Simulation summary

Compound, Functional, Remark, Mass density of the insulator [g/cm³], Electronic dielectric constant of the gate insulator
amorphous Mg0.6Sr0.4O0.61N0.26 on GaN, DFT-r2SCAN, a learned potential made the glass, 3.533, 4.024
a-Pr0.6Zr0.4O1.03N0.44/4H-SiC gate stack, DFT-r2SCAN, a learned potential made the glass, 5.930, 5.136